When TaBr2Cl2 [Immm] is calculated with r2SCAN+rVV10, the unit-cell volume is 531.2 Å³, the number of formula units Z is 4 and the volume per atom is 26.56 Å³.